[r2SCAN+rVV10] FrPbSb (space group C2/m): interband threshold energy Eib = 0.66 eV, opaque-surface solar absorptance α_sol = 65 %, luminous transmittance of a 10 nm thick film = 38 %, hyperbolic bandwidth = 0.00 eV, interband ε2 averaged over 800–2500 nm = 3.5
[r2SCAN] Tl₂Ra₃O₆ (thallium radium oxide) (space group I4/mmm): interband threshold energy Eib = 0.91 eV, opaque-surface solar absorptance α_sol = 83 %, luminous transmittance of a 10 nm thick film = 76 %, hyperbolic bandwidth = 0.05 eV, interband ε2 averaged over 800–2500 nm = 1.4